Ag2P3O9 in P63/mcm by r2SCAN (remark: the magnetic order is undecided) → net moment per formula unit 1.00 μB
HfSeS in P3m1 by HSE06+D3 → magnetic moment per formula unit 0.00 μB
NiPd in R-3m by WC → M_tot per f.u. 1.03 μ_B
ZnAlGeN₃ in C222 by r2SCAN → net magnetic moment 0.00 μB per formula unit
Ni₅PdSbTe₂ in I4mm by r2SCAN → net magnetic moment 0.00 μB/formula unit
Co₂(HPO₂S)(HPO₃)·2H₂O in Pca2₁ by r²SCAN+rVV10 → M_tot 0.00 μB per formula unit
WMoCr₂ in P4/mmm by r2SCAN → net moment 0.27 μB/formula unit
Ag6Mo2O7IF3 in P3m1 by r2SCAN → net magnetic moment 0.00 μB/formula unit